First-principles data

We ran r²SCAN on Mn8Ge [Fmmm] and found that its G-modulus is 36 GPa and its tensile modulus is 94 GPa.
When the 99Ru Mössbauer spectrum of RuBrCl5 [C2/c, no. 15] is calculated with r2SCAN+rVV10, the Ru IS vs. Ru metal is -0.40 mm/s, the Ru quadrupole interaction eQV_zz is 0.53 mm/s, the Ru-site Vzz is 6.83 ×10²¹ V/m² and the quadrupole asymmetry parameter for ruthenium is 0.41.
We ran PBEsol+SOC on Ga2Al4P5As [P3m1] and found that its electron effective mass m* is 0.33 m₀.
When Si3N4(0001) (P63/m) on a BeSe(111)A (F-43m) substrate is calculated with r2SCAN+rVV10, the work of separation W_sep is 2.22 J/m², the minimum interfacial distance is 1.62 Å and the potential step due to the interface dipole is 1.11 eV.
We ran r²SCAN on the La-Rh-Ir-Ga compound LaRhIrGa2 [P4/nmm, no. 129] and found that its mean imaginary dielectric constant ε₂ due to interband transitions at wavelengths of 800 to 2500 nm is 36.
We ran r²SCAN on the Ag-Au-Zn compound Ag6AuZn5 [Immm, no. 71] and found that its ħω_p is 7.89 eV, its Fermi-surface rms average of vF is 12.3 ×10⁵ m/s, its product of electrical resistivity ρ and carrier mean free path λ is 10.1 ×10⁻¹⁶ Ω m², its lowest plasma frequency ωp is 7.46 eV, its largest intraband plasma frequency is 8.60 eV and its ρλ product along the best axis is 8.81 ×10⁻¹⁶ Ω m².
We ran HSE06 on TlPaS3 [R-3] and found that its calculated minimum direct band gap is 1.97 eV, its calculated band gap in the presence of spin-orbit coupling is 1.68 eV and its calculated min. direct gap (incl. SOC) is 1.75 eV.
We ran r²SCAN on the Fe-Co-Pt compound Fe2CoPt [P4/mmm, no. 123] and found that its largest atomic magnetic moment is 3.19 μ_B, its Js is 0.00 T, its magnitude of the spin polarisation P at the Fermi energy is 0.00 % and its energetic preference for ferromagnetism over the lowest-lying alternative ordering is -4 meV per magnetic atom.
We ran r2SCAN with HSE06 band edges on interstitial H in calcium ferrite-type MgAl2O4 [Pnma] and found that its E(+/-) - E_VBM is 4.72 eV and its E_CBM - E(+/-) is 2.41 eV.
When Y2O2Te [P63/mmc] is calculated with r²SCAN, the mh* (ab plane) is 0.44 m₀ and the c-axis hole effective mass is 2.8 m₀.
We ran N12-SX on SrMg2P2 (strontium magnesium phosphide) [P-3m1, no. 164] and found that its calculated band gap is 2.09 eV.
When CsTmS2 (cesium thulium sulfide) [R-3m, no. 166] (for T = 600 K) is calculated with r2SCAN+rVV10, the phonon frequency at which cumulative κ_lat reaches 50% of the total is 48 cm⁻¹ and the phonon frequency at which cumulative κ_lat reaches 90% of the total is 109 cm⁻¹.